Simulation summary

Compound & Space group & Case & Method & Remark & Result \\
\hline
Hf2FeCo2 & Immm & - & r2SCAN+SOC & - & orbital moment μ_L of Fe for b-axis magnetisation 0.054 μB; orbital moment μ_L of Co for b-axis magnetisation 0.086 μB; m_orb(Fe) for M ∥ c 0.041 μB; m_orb(Co) for M ∥ c 0.057 μB \\
CaGe(SO4)3 & R3c & - & HSE06 hybrid DFT & - & theoretical band gap E_g 4.70 eV \\
NaBaTiBiO6 & F-43m & (001)-plane biaxial strain: +0.5% & GW (G₀W₀@PBE) & - & theoretical minimum direct band gap 2.378 eV \\
Ba2CaPt4Sn3 & P-4m2 & - & r2SCAN meta-GGA & - & E_f -0.89 eV/atom \\
Y2NiRh & Amm2 & - & r2SCAN meta-GGA & - & ε_2^inter(3 eV) 13; ε_2^inter(5 eV) 5.5 \\
In5SnSb3Te & P1 & - & r2SCAN+SOC & The undoped crystal's own electrons and holes change the coefficient by 10 μV/K or more up to 10¹⁹ per cm³ at 300 K, up to 10¹⁹ at 600 K and up to 10²⁰ at 900 K, and the second set's often at heavier doping and lower temperature too. Those values, of which some even have their sign reversed, hang on the gap, and on giving electrons and holes the same relaxation time. r2SCAN usually makes a gap too narrow. HSE06 gives these bands a gap of 0.12 eV & Seebeck coefficient S (undoped, DOS scattering, 300 K) -63 μV K⁻¹; Seebeck coefficient S (undoped, DOS scattering, 600 K) -37 μV K⁻¹; Seebeck coefficient S (undoped, DOS scattering, 900 K) -25 μV K⁻¹ \\
ZrHfMoN3 & I4mm & - & MACE-MPA-0 (machine-learned potential) & without LO-TO splitting & highest optical phonon frequency at Γ 484 cm-1 \\
Ca2Ni3IrP4 & P-4m2 & - & r2SCAN meta-GGA & - & volume 14.7 A^3/atom \\
CoNiZn4 & Cmmm & - & r2SCAN meta-GGA & - & elastic stiffness constant C11 242 GPa; elastic stiffness constant C12 89.6 GPa; elastic stiffness constant C13 94.4 GPa; elastic stiffness constant C22 189 GPa; elastic stiffness constant C33 147 GPa \\
PtSbS & P213 & at 4 GPa & DFT-LDA & - & volume 18.7 A^3/atom \\
NbCo2 & C2/m & - & DFT (PBEsol) & - & magnetic moment 0.04 Bohr magnetons per atom \\
P2/c LuTaO4(010) on a C2/c Nb2O5(111) substrate & - & - & r2SCAN+rVV10 & - & interface separation energy 1.12 J m-2; shortest distance across the interface 1.97 Å; interface dipole 0.337 eV \\
BaGa2Te4 & Cccm & at T = 600 K & r2SCAN+rVV10 & - & median mean free path of heat-carrying phonons 14 nm; median velocity of the phonons responsible for heat conduction 1.5 km s⁻¹; median heat-carrier lifetime 8.6 ps \\
K2PdF5 & P4/mmm & - & r2SCAN+rVV10 & - & compression modulus 29 GPa \\
Ti2Rh5P & Pbam & - & r2SCAN meta-GGA & - & V_zz at the Ti nucleus -1.97 ×10²¹ V/m²; Ti-site field-gradient asymmetry parameter 0.45; Ti quadrupolar coupling magnitude 11.8 MHz; highest-frequency Ti NQR line 2.47 MHz; V_zz at the P nucleus 4.28 ×10²¹ V/m²; P-site field-gradient asymmetry parameter 0.19 \\
Y3Rh2PdSn3 & P-62m & - & r2SCAN meta-GGA & - & Pd quadrupolar coupling magnitude 104 MHz; highest-frequency Pd NQR line 31.2 MHz; V_zz at the Sn nucleus -13.8 ×10²¹ V/m²; Sn-site field-gradient asymmetry parameter 0.19 \\